* Ba3MnSb2O9 (P-3m1), 121Sb Mössbauer spectrum: DFT (r2SCAN) Sb Mössbauer isomer shift with respect to InSb 6.92 mm/s, eQV_zz(Sb) -2.20 mm/s, principal EFG component Vzz at the Sb site 5.02 ×10²¹ V/m², EFG asymmetry parameter η at the Sb site 0.02
* Mg2ZnO3 (Immm, orthorhombic), +1.2% shear strain between [010] and [100]: DFT (r2SCAN) directionally averaged lattice thermal conductivity κL at 300 K 18.52 W/m-K, isotopically pure lattice thermal conductivity κ_pure at 300 K, averaged over x, y and z 19.02 W/m-K
* Li2Te(111) deposited on Bi4O7(010): r²SCAN+rVV10 work of separation per unit area 0.89 J m-2, shortest interatomic distance across the interface 1.89 angstrom, interfacial dipole 0.85 eV
* InPaSe3 (Cmcm, orthorhombic): hybrid DFT (HSE06) calculated VBM–CBM gap 1.5 eV
* BaZn2 (C2/c, monoclinic): DFT (r2SCAN) resistivity ρ at 300 K 77 micro-ohm cm
* AlPo (P63/mmc, hexagonal): DFT (r2SCAN) r2SCAN band gap without spin-orbit coupling 0.96 eV
* In2AsP (I-42d), holes: HSE06 + spin-orbit coupling highest power factor normalised by the relaxation time at 300 K 9.7 ×10¹⁰ W/(m K² s), highest power factor normalised by the relaxation time at 600 K 33 ×10¹⁰ W/(m K² s), highest power factor normalised by the relaxation time at 900 K 64 ×10¹⁰ W/(m K² s)
* Co3AuNi4 (Cm, monoclinic): optPBE-vdW density of states N(E) averaged over approximately EF ± 0.2 eV 1.226 states/eV per atom, electron spin polarization in an energy window around EF -74.36 %, largest on-site spin moment 1.713 μB
* Cu2HgSiTe2S2 (C2, monoclinic), CB electrons: HSE06 + spin-orbit coupling Seebeck coefficient S at T = 900 K and doping concentration 1e+18 cm⁻³ -480 μV K⁻¹, Seebeck coefficient S at T = 900 K and doping concentration 1e+19 cm⁻³ -299 μV K⁻¹, Seebeck coefficient S at T = 900 K and doping concentration 1e+20 cm⁻³ -163 μV K⁻¹
* Na3NpTi2S6 (C2/m): hybrid DFT (HSE06) calculated VBM–CBM gap 0.8 eV
* B2 CoGa (Pm-3m), +2% uniaxial strain along [001]: PET-OMAD-S (machine-learned potential) frequency of the lowest Γ-point optical mode (negative values denote imaginary frequencies) 234.4 cm-1
* amorphous SiO2/largely crystalline HfO2 with a layer of Lu-P oxide containing 50% Lu and 50% P: DFT (r2SCAN) (remark: a learned potential made the glass) shift in threshold voltage -0.295 V, increase in stack thickness 3.153 angstrom, relative energy per cation (crystalline oxide = 0) -0.508 eV
* Al3TiN4 (Pm-3m, cubic), neutral vacant Ti site, Ti-rich: DFT (r2SCAN) formation energy 0.9 eV
* ordered In0.5Ga0.5P0.5As0.5 (R3m, rhombohedral), neutral vacant P site (site 2 of 4), 48-atom cell: r²SCAN+D3(BJ) (remark: doubtful: the moment doesn't fit the electron count, so bands are partly filled on this k-mesh) cell spin magnetic moment 0.875 μB, largest on-site spin moment 0.096 μB
* Sm2CoGa8 (P4/mmm, tetragonal): DFT (r2SCAN) DOS at the Fermi level 0.35 per eV per atom
* Y2IrAu (Fm-3m): DFT (r2SCAN) intensity reflection coefficient at 450 nm 38 %, intensity reflection coefficient at 550 nm 40 %, intensity reflection coefficient at 633 nm 44 %, intensity reflection coefficient at 650 nm 44 %
* Pd8Ga2Sb (C2/m, monoclinic): DFT (r2SCAN) imaginary dielectric function ε2 (interband only) at 3 eV 10, imaginary dielectric function ε2 (interband only) at 5 eV 6.4
* YGe64 (P-43m, cubic): DFT (r2SCAN) ω_max(Γ) without LO-TO splitting 303 cm-1, wavenumber of the softest optical phonon 56 cm-1, ν(Y) for oscillation in unison with its own images 181.9 cm-1
* Ag3NbSe2S2 (Cmm2, orthorhombic): r²SCAN+rVV10 and r²SCAN C11 38.7 GPa, C12 26.8 GPa, C13 10.3 GPa, C22 42.5 GPa, C23 11.4 GPa, C33 55.5 GPa
* Ta4CN3 (Pm-3m, cubic): DFT (r2SCAN) modulus of rigidity (G) 157 GPa, Young's modulus (Y) 410 GPa, Poisson's ratio σ 0.31, density 15 g/cm³, inverse volume compressibility 351 GPa, universal anisotropic index 1.7
* WTiNb2C4 (Pmm2, orthorhombic): DFT (PBEsol) density of states N(E) averaged over approximately EF ± 0.2 eV 0.564 states/eV per atom
* MnNbO3 (P-1, triclinic): r²SCAN+U one-dimensional r.m.s. amplitude of vibration of manganese atoms at 298 K 0.080 angstrom, one-dimensional r.m.s. amplitude of vibration of niobium atoms at 298 K 0.062 angstrom, one-dimensional r.m.s. amplitude of vibration of oxygen atoms at 298 K 0.080 angstrom
* C12H12N2O2S (P-1): r²SCAN+rVV10 C45 3.8 GPa, C46 3.4 GPa, C56 0.9 GPa
* Hg2Zn4SeTe5 (P3m1, trigonal), neutral O interstitial, 36-atom cell: AM05 calculated HOMO-LUMO gap 0.072 eV